{"formula": "Al5 Co1 Ni4", "sg": "P3m1", "xc": "EAM (force field)", "volume per atom [Å^3/atom]": 13}
{"formula": "Co1 Mo2 P1", "sg": "Amm2", "xc": "vdW-DF-cx", "volume per atom [Å^3/atom]": 13}
{"formula": "Co1 Na3 Ni2 O6", "sg": "C2/m", "xc": "r2SCAN+U", "volume per atom [Å^3/atom]": 10}
{"formula": "Mg1 N6 Zr4", "sg": "P-1", "xc": "HSE06 hybrid DFT", "volume per atom [Å^3/atom]": 13}